Simulation summary

At the r2SCAN with HSE06 band edges level, a substitutional nitrogen impurity at the oxygen site in Bi3Al5O12 (No. 230) (in the growth that favours it most) (remark: further charges may be stable) shows a midgap formation energy of 2.64 eV. According to r2SCAN+rVV10 with HSE06 band edges, Ca vacancy in Sr2CaP2 (Ibam) (in the growth that favours it most) (remark: further charges may be stable) has a midgap formation energy of 1.27 eV. According to r2SCAN+rVV10 with HSE06 band edges, a substitutional promethium impurity at the yttrium site in YSbS3 (No. 11) (in the growth that favours it most) has a midgap formation energy of 0.13 eV. At the r2SCAN with HSE06 band edges level, a substitutional tungsten impurity at the germanium site in zinc blende GeSi (in the growth that favours it most) (remark: further charges may be stable) shows a midgap formation energy of 4.40 eV. At the r2SCAN+rVV10 with HSE06 band edges level, a hydrogen interstitial defect in Ac3Si2S8I (No. 15) (in the growth that favours it most) shows a midgap formation energy of 1.61 eV. At the r2SCAN with HSE06 band edges level, a substitutional aluminum impurity at the magnesium site in MgZn2S3 (No. 44) (in the growth that favours it most) shows a midgap formation energy of -0.46 eV. At the r2SCAN+rVV10 with HSE06 band edges level, an antimony vacancy in Sb2TeSe2 (No. 160) (site 3a at 0 0 0.21, in the growth that favours it most) shows a midgap formation energy of -0.13 eV. According to r2SCAN with HSE06 band edges, interstitial Ca in antiperovskite Ca3SnO (Pm-3m) (in the growth that favours it most) (remark: further charges may be stable) has a midgap formation energy of 5.26 eV. According to r2SCAN with HSE06 band edges, antisite vanadium on the zinc sublattice in BiZn2VO6 (No. 2) (site 2i at 0.28 0.39 0.67, in the growth that favours it most) has a midgap formation energy of 0.05 eV. According to r2SCAN with HSE06 band edges, Be vacancy in BeSiAsP (Cc) (in the growth that favours it most) (remark: further charges may be stable) has a midgap formation energy of 2.24 eV. At the r2SCAN+rVV10 with HSE06 band edges level, a lithium interstitial defect in o'-phosphoric anhydride (in the growth that favours it most) shows a midgap formation energy of 1.06 eV. According to r2SCAN+rVV10 with HSE06 band edges, a hydrogen interstitial defect in AgMg2AlTe4 (No. 121) (in the growth that favours it most) has a midgap formation energy of 1.69 eV.